Calculated properties

r²SCAN with HSE06 band edges gives Al on Zr's site in BaZrN2 (P4/nmm) a N_unpaired (q = +1) of 0.00, a N_unpaired (q = 0) of 1 and a N_unpaired (q = -1) of 0.00.
r²SCAN with HSE06 band edges gives Mn on Te's site in TeO2 (Fdd2) a N_unpaired (q = -3) of 4.
r²SCAN with HSE06 band edges predicts that Ce_Li in Rb₂Li₂SiO₄ (P1̄) (site 2i at 0.2 0.59 0.42) has a N_unpaired (q = +3) of 0.00, a N_unpaired (q = +2) of 1 and a N_unpaired (q = +1) of 2.
r²SCAN+rVV10 with HSE06 band edges predicts that N on Se's site in 2H-MoSeS (P63mc) has a N_unpaired (q = 0) of 1 and a N_unpaired (q = -1) of 0.00.
r²SCAN with HSE06 band edges gives K_Ba in BaGe₂O₅ (Cmce) (remark: further charges may be stable) a N_unpaired (q = 0) of 1 and a N_unpaired (q = -1) of 0.00.
r²SCAN with HSE06 band edges gives V_Sr in SrAgAsO₄ (Cmcm) (remark: further charges may be stable) a N_unpaired (q = 0) of 2, a N_unpaired (q = -1) of 1 and a N_unpaired (q = -2) of 0.00.
r²SCAN+rVV10 with HSE06 band edges predicts that Teᵢ in ordered MgTe₀.₂₅Se₀.₇₅ (R3m) (remark: further charges may be stable) has a N_unpaired (q = 0) of 0.00 and a N_unpaired (q = -1) of 1.
r²SCAN with HSE06 band edges predicts that C_S in Al₂CS (I4̄2d) (remark: further charges may be stable) has a N_unpaired (q = +4) of 0.00, a N_unpaired (q = +3) of 1, a N_unpaired (q = +2) of 0.00, a N_unpaired (q = -1) of 1 and a N_unpaired (q = -2) of 0.00.
r²SCAN with HSE06 band edges predicts that Zr_Y in YScO₂Se (P2₁/m) (remark: further charges may be stable) has a N_unpaired (q = +1) of 0.00 and a N_unpaired (q = 0) of 1.
r²SCAN with HSE06 band edges gives Oᵢ in zircon-type ZrSiO₄ (remark: further charges may be stable) a N_unpaired (q = +2) of 0.00, a N_unpaired (q = +1) of 1, a N_unpaired (q = 0) of 0.00 and a N_unpaired (q = -2) of 0.00.
r²SCAN with HSE06 band edges gives V_Os in marcasite-type OsTe₂ (remark: further charges may be stable) a N_unpaired (q = 0) of 0.00, a N_unpaired (q = -1) of 1 and a N_unpaired (q = -2) of 0.00.
r²SCAN with HSE06 band edges predicts that Li_Cd in Ca₉CdO₁₀ (C2/m) (remark: further charges may be stable) has a N_unpaired (q = 0) of 1 and a N_unpaired (q = -1) of 0.00.